DFT results

| formula | space group | system | method | remark | result |
|---|---|---|---|---|---|
| MgMnSe2 | P-4m2 | - | LDA | doubtful: it includes the strain energy of another functional's geometry | formation energy -0.6 eV/atom |
| SrMg₂Si₂ | I4/mmm, tetragonal | - | r²SCAN | - | permittivity at 633 nm (ε1) 12; permittivity at 633 nm (ε2) 17 |
| Hf₃Zn₇Al₂ | R-3m, rhombohedral | - | r²SCAN | - | shear modulus 74.1 GPa; Young's modulus 184 GPa; Poisson ratio 0.24; density 9.17 g/cm³; hydrostatic bulk modulus 118 GPa; universal anisotropy index 0.04 |
| ScPtSn | P-62c, hexagonal | - | r²SCAN | - | density 10.20 g/cm³; energy above competing phases 29 meV/atom; cohesive energy 5.38 eV/atom; states at Fermi level 0.43 per eV per atom |
| Li₇Ni₅O₁₂ | C2, monoclinic | - | r²SCAN+U | - | distance to the next valence band of its spin 0.20 eV |
| GeSb₂Se₄ | R-3m, rhombohedral | under uniaxial strain of -0.75% in the [0001] direction | LDA | - | lowest optical phonon at the zone centre (negative if imaginary) 45.03 cm⁻¹ |
| Ta₆FeGa | Pm-3, cubic | - | r²SCAN | - | elastic constant (C11) 379 GPa; elastic constant (C12) 98.1 GPa; elastic constant (C44) 73.9 GPa |
| BaIrAl₃ | Pm-3m, cubic | - | r²SCAN | - | permittivity at 633 nm (ε1) 13; permittivity at 633 nm (ε2) 12 |
| Ag₄TiTe₂S₂ | C2, monoclinic | - | PBEsol | - | longitudinal speed of sound in a polycrystal 3.515 km/s; transverse speed of sound in a polycrystal 1.654 km/s; elastic Debye temperature 191.5 K |
| Hf2SeS3 | P-3m1 | - | HSE06 | - | calculated band gap 1.5 eV |
| CaSb2 | P21/m | - | r²SCAN+rVV10 | - | formation energy -0.7 eV/atom |
| YScGe2 | Pm | - | HSE12 | - | density of states within about 0.4 eV of the Fermi level 0.368 states/eV per atom; highest zone-centre vibration of the computed cell 242.8 cm⁻¹; energy of mixing from ScGe and YGe in the Cmcm structure 31.36 meV/atom |
| LaOSe | I4₁/acd, tetragonal | temperature: 900, bands: hse06, carriers: electrons, doping: 19 | AMSET without the carriers' screening of phonons (r²SCAN's bands fitted to HSE06's, with spin-orbit coupling) | - | rate at which polar phonons scatter electrons in the pure crystal at 900 K 452.7 per ps; Seebeck coefficient with 10¹⁹ electrons per cm³ at 900 K by AMSET -592 μV/K; ratio of the best axis's peak power factor with electrons at 900 K by AMSET to the worst axis's at that doping 1000 |
| DyRh₃Si₂ | P6/mmm, hexagonal | - | r²SCAN | - | mean Bader basin volume (Dy) 16.2 Å³; mean Bader basin volume (Rh) 18.5 Å³; mean Bader basin volume (Si) 11.6 Å³ |
| Zr2Cu2Ga | P4/mbm | - | r²SCAN | - | formation energy -0.3 eV/atom |
| Ni₃Sn₄ | C2/m, monoclinic | at a pressure of 20 GPa | HSE06 | - | lowest optical phonon at the zone centre (negative if imaginary) 116.2 cm⁻¹ |
| ScZr₂NiAg₂Al₃ | Amm2, orthorhombic | - | r²SCAN | - | field gradient Vzz (Sc) -1.94 ×10²¹ V/m²; field gradient's asymmetry (Sc) 0.13; quadrupole coupling size (Sc) 10.3 MHz; highest NQR line (Sc) 2.20 MHz; field gradient Vzz (Zr) -4.28 ×10²¹ V/m²; field gradient's asymmetry (Zr) 0.43 |
| YAuIn | P-62m, hexagonal | - | r²SCAN+SOC | doubtful: it includes the strain energy of another functional's geometry | formation energy -0.9 eV/atom |
| Cd₄TeSe₃ | P-43m, cubic | - | r²SCAN+rVV10 | - | highest phonon frequency 198 cm-1; highest longitudinal phonon frequency at gamma 198 cm-1; mean phonon frequency 117 cm-1; Debye temperature of the mean phonon frequency 225 K; widest phonon gap 10 cm-1; zero point energy 21.8 meV/atom |
| Cu₂TeF₆ | R-3, rhombohedral | - | PET-MAD-S 1.6+D3(BJ) (machine-learned potential) | - | volume 12 Å³/atom |
| ZnGaAlSe₄ | I-4, tetragonal | calculated at 600 K | r²SCAN | - | frequency below which heat is carried in 100 nm grains (50%) 49 cm-1; frequency below which heat is carried in 100 nm grains (90%) 95 cm-1 |
| Zr₂Te₄O₁₁Cl₂ | P-1, triclinic | - | r²SCAN+rVV10 | - | mean electron effective mass 1.80 m_e |
| CaNi₂H₆ | P6/mmm, hexagonal | - | r²SCAN | - | electrons per atom (filled shells, Ni 3d) 8.9; band centre from the Fermi level (filled shells, Ni 3d) -2.06 eV; electrons per atom (filled shells, H 1s) 1.3; band centre from the Fermi level (filled shells, H 1s) -5.52 eV |
| CaAg₂SnS₄ | I-42m, tetragonal | - | r²SCAN+rVV10 and r²SCAN | - | electron Frohlich coupling 0.597; electron polaron binding 21 meV; electron polaron mass 0.29 m_e; hole Frohlich coupling 1.08; hole polaron binding 38 meV; hole polaron mass 0.98 m_e |